Calculated properties

We ran PBEsol on La2PbSnO6 [R-3] and found that its unit cell volume (hexagonal axes, 30 atoms) is 476.5 Å³ and its volume per atom is 15.88 Å³.
We ran PBE on AlYO3 [P3m1] and found that its volume of the unit cell is 63.01 Å³, its number of atoms in the cell is 5 and its volume per atom is 12.60 Å³.
When Y3UGe3 [R3c, rhombohedral] is calculated with r2SCAN, the conventional cell volume (hexagonal axes) is 1050 Å³, the number of formula units Z is 6 and the volume per atom is 24.99 Å³.
We ran PBEsol on BaSnTe2 [R-3m, rhombohedral] and found that its unit cell volume (hexagonal axes, 12 atoms) is 441.7 Å³.
When Nb2AgC [R-3m, rhombohedral] is calculated with PBEsol, the unit cell volume (hexagonal axes) is 177.7 Å³ and the number of formula units Z is 3.
When Ti2Al [P63/mmc] is calculated with PBEsol, the volume of the unit cell is 96.54 Å³, the number of atoms in the cell is 6 and the volume per atom is 16.09 Å³.
We ran PBEsol on Cu3Ni [Pm-3m, cubic] and found that its unit cell volume (Z = 1) is 44.11 Å³.
We ran r2SCAN+rVV10 on Cs2Ge2SiO7 [Cc, monoclinic] and found that its conventional cell volume (48 atoms) is 825.1 Å³.
We ran MACE-MPA-0+D3(BJ) (machine-learned potential) on GeSi2N4 [Pm] and found that its conventional cell volume (Z = 2) is 154.7 Å³.
When Heusler Ni2MnSn [Fm-3m] is calculated with HSEsol, the unit cell volume (Z = 4) is 214.9 Å³ and the volume per atom is 13.43 Å³.
We ran vdW-DF2 on H2Pb2SOI2 [Cm, monoclinic] and found that its unit-cell volume (Z = 2) is 453.6 Å³.
We ran PBEsol on wurtzite-stannite Cu2HgGeS4 [Pmn21, orthorhombic] and found that its cell volume is 314.2 Å³ and its number of atoms in the cell is 16.